compound & space group & theory & result \\
\hline
Pt$_9$La$_2$Sr & R$\bar{3}$m & r2SCAN & average QTAIM atomic volume of Sr 17.1 Å³; average QTAIM atomic volume of La 19.5 Å³; average QTAIM atomic volume of Pt 19.6 Å³ \\
Pb$_3$La$_5$As & P6$_3$/mcm & r2SCAN & average QTAIM atomic volume of La 26.3 Å³; average QTAIM atomic volume of Pb 46.4 Å³; average QTAIM atomic volume of As 30.4 Å³ \\
Sc12Co5Sb & Immm & r2SCAN & average QTAIM atomic volume of Sc 14.0 Å³; average QTAIM atomic volume of Co 26.1 Å³; average QTAIM atomic volume of Sb 40.8 Å³ \\
Au$_4$Ag$_4$Pd$_3$ & Immm & r2SCAN & average QTAIM atomic volume of Pd 15.9 Å³; average QTAIM atomic volume of Ag 15.6 Å³; average QTAIM atomic volume of Au 18.2 Å³ \\
CoNi4Cu & P4/mmm & r2SCAN & average QTAIM atomic volume of Co 10.4 Å³; average QTAIM atomic volume of Ni 10.7 Å³; average QTAIM atomic volume of Cu 10.7 Å³ \\
Zn$_2$YbP$_2$ & P$\bar{3}$m1 & r2SCAN & average QTAIM atomic volume of Yb 15.7 Å³; average QTAIM atomic volume of Zn 13.6 Å³; average QTAIM atomic volume of P 24.6 Å³ \\
Cu$_2$CoSc$_8$ & C2/m & r2SCAN & average QTAIM atomic volume of Sc 14.5 Å³; average QTAIM atomic volume of Co 37.6 Å³; average QTAIM atomic volume of Cu 33.4 Å³ \\
Sc$_2$CaBaF$_{10}$ & I4/mmm & r2SCAN & average QTAIM atomic volume of Ba 22.5 Å³; average QTAIM atomic volume of Ca 10.9 Å³; average QTAIM atomic volume of Sc 8.0 Å³; average QTAIM atomic volume of F 12.3 Å³ \\
La3Re2O9 & P-1 & r2SCAN & average QTAIM atomic volume of La 17.9 Å³; average QTAIM atomic volume of Re 11.6 Å³; average QTAIM atomic volume of O 13.1 Å³ \\
NbSc$_3$N$_4$ & Cmmm & r2SCAN & average QTAIM atomic volume of Sc 8.6 Å³; average QTAIM atomic volume of Nb 11.1 Å³; average QTAIM atomic volume of N 12.9 Å³ \\
Ba2Pt4ZnGe3 & P-4m2 & r2SCAN & average QTAIM atomic volume of Ba 23.5 Å³; average QTAIM atomic volume of Pt 24.2 Å³; average QTAIM atomic volume of Zn 13.9 Å³; average QTAIM atomic volume of Ge 16.8 Å³ \\
MoLiKO$_4$ & Cc & r2SCAN & average QTAIM atomic volume of K 20.5 Å³; average QTAIM atomic volume of Li 3.0 Å³; average QTAIM atomic volume of Mo 11.4 Å³; average QTAIM atomic volume of O 19.5 Å³ \\
AuPS$_4$ & P$\bar{1}$ & r²SCAN+rVV10 & average QTAIM atomic volume of Au 24.7 Å³; average QTAIM atomic volume of P 10.5 Å³; average QTAIM atomic volume of S 29.0 Å³ \\
Pt$_{12}$CoFe$_3$ & P4/mmm & r2SCAN & average QTAIM atomic volume of Fe 9.5 Å³; average QTAIM atomic volume of Co 9.8 Å³; average QTAIM atomic volume of Pt 16.3 Å³ \\
Ca2Y2Pt3 & R-3m & r2SCAN & average QTAIM atomic volume of Ca 15.3 Å³; average QTAIM atomic volume of Y 15.5 Å³; average QTAIM atomic volume of Pt 34.7 Å³ \\
Pt$_{12}$Ni$_3$Cr & P4/mmm & r2SCAN & average QTAIM atomic volume of Cr 9.3 Å³; average QTAIM atomic volume of Ni 9.9 Å³; average QTAIM atomic volume of Pt 16.0 Å³ \\